Computed values

- Mg₃CaO₄ [Pmmm]: PET-OMAD-S (machine-learned potential) unit cell volume 84.08 Å³, number of formula units Z 1
- Pb₅Si₃Ge₂ [Cm]: hybrid DFT (HSE06) unit cell volume 604.2 Å³, number of atoms in the cell 20